crystal	space group	theory	result
CaZn5	#191	PET-OMat-S (machine-learned potential)	volume of the unit cell 107.3 Å³; number of atoms in the cell 6
Cu2ZnGeSe4	I-4	PBE	volume of the unit cell 361.3 Å³; number of formula units Z 2; volume per atom 22.58 Å³
rock-salt lanthanum antimonide	#225	r2SCAN	volume of the unit cell (Z = 4) 282.7 Å³
Mg2Ge2PBiAs2	C2	MACE-MPA-0+D3(BJ) (machine-learned potential)	volume of the unit cell 408.4 Å³; number of formula units Z 2
HfCo3Si2	Pmmn	r2SCAN	volume of the unit cell 452.5 Å³; number of atoms in the cell 36
CdHgMgO3	#9	PBEsol	volume of the unit cell 360.4 Å³; number of formula units Z 4
Li6OsN4	P42/nmc	r2SCAN	volume of the unit cell (22 atoms) 214.5 Å³; volume per atom 9.750 Å³
CaTiBr5	C2/c	SevenNet-0 (machine-learned potential)	volume of the unit cell (Z = 4) 931.9 Å³
dihafnium silicide	#140	optB86b-vdW	volume of the unit cell (12 atoms) 221.0 Å³; volume per atom 18.42 Å³
NaSn2	I4/mmm	PBE+D3(BJ)	volume of the unit cell (Z = 2) 159.1 Å³; volume per atom 26.52 Å³
CsY2CuS4	Cmcm	r2SCAN	volume of the unit cell (32 atoms) 777.9 Å³
Hf3N4	C2/m	MACE-MPA-0 (machine-learned potential)	volume of the unit cell 183.1 Å³; number of atoms in the cell 14; volume per atom 13.08 Å³
CrAlF6	#148	r2SCAN	volume of the unit cell (hexagonal axes) 268.7 Å³; number of atoms in the cell 24; volume per atom 11.20 Å³
CoNi5	#65	HSEsol	volume of the unit cell 127.6 Å³; number of formula units Z 2; volume per atom 10.63 Å³
InAl3As4	Cm	PET-OMAD-S (machine-learned potential)	volume of the unit cell 386.0 Å³; number of formula units Z 2
Be3CdZn3Te7	#160	r2SCAN	volume of the unit cell (hexagonal axes, Z = 3) 1130 Å³